HSE06 hybrid DFT predicts that Na2CdZrO4 [P2/c] has a mean atomic volume of 12.8 Å^3/atom.
HSE06, as a correction to r2SCAN+rVV10 gives the YMoB<sub>4</sub>(211) surface [Pbam, No. 55] a HSE06 ionization potential of the most stable surface of 4.36 eV and a surface EA (HSE06) of 3.84 eV.